Computed values

PtAl (space group R-3m)
functional: r²SCAN
cell volume (hexagonal axes, 6 atoms): 88.72 Å³

KRbFBr (space group Pmmm)
functional: GGA-PBEsol
cell volume (Z = 1): 106.2 Å³
volume per atom: 26.54 Å³

Ga3O3(AsO4) (space group R3m)
functional: r²SCAN
cell volume (hexagonal axes): 382.8 Å³
number of formula units Z: 3

FrYSe2 (space group R-3m)
functional: GGA-PBEsol
cell volume (hexagonal axes, 12 atoms): 383.8 Å³